r2SCAN+rVV10 predicts that a-ITZO (Zn:Sn:In = 64:31:5) (remark: a learned potential made the glass) has a ⟨Z*⟩ of In of 3.22 e, a ⟨Z*⟩ of O of -2.07 e, a ⟨Z*⟩ of Sn of 3.95 e and a ⟨Z*⟩ of Zn of 2.16 e.
r2SCAN predicts that AuSb2Se (space group C2/m) has a free-carrier plasma frequency of 8.22 eV, a Fermi-surface rms average of vF of 11.2 ×10⁵ m/s, a figure of merit ρ0λ of 8.69 ×10⁻¹⁶ Ω m², a plasma frequency along the direction where it is lowest of 8.18 eV, a largest principal value of ωp of 8.26 eV and a resistivity × MFP along the best axis of 8.57 ×10⁻¹⁶ Ω m².
r2SCAN+rVV10 gives La2Te (space group Cmcm) a La–Te nearest-neighbor distance of 3.23 angstrom and a shortest La–La bond length of 3.24 angstrom.
r2SCAN predicts that Ag₂F₃ (space group C2/c) has an elastic shear modulus of 12.2 GPa, a Young's modulus E of 34.0 GPa, a Poisson's ratio of 0.39, a density of 6.20 g cm⁻³, a bulk modulus −V(∂P/∂V) of 40.5 GPa and a universal anisotropy index A^U of 2.3.